Computed values

formula; space group; theory; remark; result
AgF; Pm-3m; WC; -; cell volume (Z = 1) 25.75 Å³
Ti2WRu4Si; P4/mmm; r²SCAN; -; cell volume (8 atoms) 111.4 Å³
Fe4IrMnSi2; P-4m2; r²SCAN; doubtful; "cell volume 94.56 Å³; number of formula units Z 1; volume per atom 11.82 Å³"
KLi2AuO2; Ama2; MACE-MPA-0 (machine-learned potential); -; "cell volume (Z = 4) 374.4 Å³; volume per atom 15.60 Å³"
cristobalite-type GeO2; P41212; LDA; -; "cell volume 164.5 Å³; number of formula units Z 4"
SrMg2Ir4Si4; I-42m; PET-MAD-S 1.6 (machine-learned potential); -; "cell volume (22 atoms) 394.0 Å³; volume per atom 17.91 Å³"
SrLaN3; C2/m; r²SCAN; -; cell volume (Z = 8) 681.2 Å³
Hf4CoGa; P4/nbm; r²SCAN; -; "cell volume 225.5 Å³; number of atoms in the cell 12; volume per atom 18.79 Å³"
HfZrN2; P63/mmc; r²SCAN; -; "cell volume 94.67 Å³; number of formula units Z 2"
BaCa3Zr4O12; P-42m; rigid-ion Morse (force field); -; "cell volume 274.2 Å³; number of atoms in the cell 20"
BaAl2TiO6; R-3; rigid-ion Morse (force field); -; "cell volume (hexagonal axes, 30 atoms) 411.4 Å³; volume per atom 13.71 Å³"
GeSi3; P3m1; GGA-PBE; -; "cell volume (4 atoms) 84.78 Å³; volume per atom 21.20 Å³"